DFT results

Pt2Pd12CdAg (I4/mmm) | r²SCAN | conventional cell volume (32 atoms) 491.9 Å³
Fe8SeSTe6 (Amm2) | PET-OMat-S (machine-learned potential) | conventional cell volume 708.3 Å³ | number of formula units Z 2 | volume per atom 22.14 Å³
V2NbTe6 (C2/m) | GGA-PBEsol | unit-cell volume (Z = 2) 434.3 Å³
ordered WS1.5Se0.5 (P3m1) | MACE-MPA-0+D3(BJ) (machine-learned potential) | unit cell volume (6 atoms) 110.9 Å³ | volume per atom 18.48 Å³
Li2CeN2 (P-3m1) | PET-OMat-S (machine-learned potential) | unit cell volume 60.82 Å³ | number of atoms in the cell 5 | volume per atom 12.16 Å³
YCdZn2P3 (Cmc2_1) | GGA-PBEsol | unit-cell volume 556.9 Å³ | number of formula units Z 4
WAu4 (I4/m) | GGA-PBEsol | unit cell volume (10 atoms) 166.0 Å³ | volume per atom 16.60 Å³
ordered Ba0.8Ca0.2ZrO3 (Cmmm) | rigid-ion Morse (force field) | unit cell volume 731.1 Å³ | number of atoms in the cell 50
BaAg2SiS2Te2 (C2) | LDA | unit cell volume 401.2 Å³ | number of atoms in the cell 16
SiPt (Pmma) | LDA | volume of the unit cell (4 atoms) 56.68 Å³ | volume per atom 14.17 Å³
Ru2Cu (I4/mmm) | PET-OMat-S (machine-learned potential) | volume of the unit cell 80.13 Å³ | number of formula units Z 2 | volume per atom 13.36 Å³
Ni7Rh4H4 (C2/m) | r²SCAN | unit cell volume 281.1 Å³ | number of formula units Z 2
Ti3Al5 (Pmmm) | EAM (force field) | volume of the conventional unit cell (Z = 1) 133.1 Å³ | volume per atom 16.64 Å³
ordered PbS0.25Se0.25Te0.5 (C2/m) | LDA | unit cell volume (16 atoms) 468.8 Å³
La4FeGa3O12 (P-1) | r2SCAN+U | conventional cell volume (20 atoms) 238.0 Å³
ZrTaC2 (P4/mmm) | SevenNet-l3i5 (machine-learned potential) | cell volume 48.36 Å³ | number of atoms in the cell 4